DFT results

1. Ca3AuSn2 [P4/mmm, #123]: r²SCAN ρ × λ (worst axis) 36.1 ×10⁻¹⁶ Ω m²
2. Hf4RhGa [I422, #97]: r²SCAN ρ × λ (worst axis) 58.8 ×10⁻¹⁶ Ω m²
3. TmAu3 [Pmmn, #59]: r²SCAN ρ × λ (worst axis) 19.7 ×10⁻¹⁶ Ω m²
4. Y3Mn4Ge4 [Immm]: r²SCAN ρ × λ (worst axis) 39.4 ×10⁻¹⁶ Ω m²
5. La6Ir3Cu [P21/m, #11]: r²SCAN ρ × λ (worst axis) 50.8 ×10⁻¹⁶ Ω m²
6. Ni2Cu3In [P6/mmm, #191]: r²SCAN ρ × λ (worst axis) 10.9 ×10⁻¹⁶ Ω m²
7. ordered BaSn0.5Ge0.5 [P21/m, #11]: r²SCAN ρ × λ (worst axis) 245 ×10⁻¹⁶ Ω m²
8. Sr5PtAg [P21/m]: r²SCAN ρ × λ (worst axis) 54.8 ×10⁻¹⁶ Ω m²
9. Ni2PtAu [P4/mmm, #123]: r²SCAN ρ × λ (worst axis) 11.2 ×10⁻¹⁶ Ω m², spin polarization of the current 41 %
10. Ca3Au4Ga4 [Immm, #71]: r²SCAN ρ × λ (worst axis) 26.1 ×10⁻¹⁶ Ω m²
11. V6Cr5Ni [Immm, #71]: r²SCAN ρ × λ (worst axis) 13.3 ×10⁻¹⁶ Ω m², spin polarization of the current -6 %
12. Ag3SiS4 [Pmn21, #31]: r²SCAN ρ × λ (worst axis) 68.5 ×10⁻¹⁶ Ω m²
13. CaLaMg2 [P4/mmm, #123]: r²SCAN ρ × λ (worst axis) 23.1 ×10⁻¹⁶ Ω m², spin polarization of the current -10 %
14. Ca2Mg3Zn4 [Cmce]: r²SCAN ρ × λ (worst axis) 19.7 ×10⁻¹⁶ Ω m²
15. TbPdSb2 [P4/nmm, #129]: r²SCAN ρ × λ (worst axis) 34.2 ×10⁻¹⁶ Ω m²
16. Zr3Ni3PdAs4 [Pm, #6]: r²SCAN ρ × λ (worst axis) 178 ×10⁻¹⁶ Ω m²
17. Y2NiCu3Al4 [P-4m2, #115]: r²SCAN ρ × λ (worst axis) 15.3 ×10⁻¹⁶ Ω m²
18. Au3P [Pmmn]: r²SCAN ρ × λ (worst axis) 33.5 ×10⁻¹⁶ Ω m²
19. La2Ru2Si2C [C2/m, #12]: r²SCAN ρ × λ (worst axis) 43.9 ×10⁻¹⁶ Ω m²
20. Zr4CuInN2 [P-6m2, #187]: r²SCAN ρ × λ (worst axis) 43.2 ×10⁻¹⁶ Ω m²
21. HfZn2 [P-62m, #189]: r²SCAN ρ × λ (worst axis) 84.6 ×10⁻¹⁶ Ω m²
22. NbPdAl2 [P4/mmm, #123]: r²SCAN ρ × λ (worst axis) 15.6 ×10⁻¹⁶ Ω m²
23. Mo2Pd4Pt3 [P-1, #2]: r²SCAN ρ × λ (worst axis) 19.2 ×10⁻¹⁶ Ω m²
24. AgSn2GeAs4 [I-42m, #121]: r2SCAN+rVV10 ρ × λ (worst axis) 36.9 ×10⁻¹⁶ Ω m²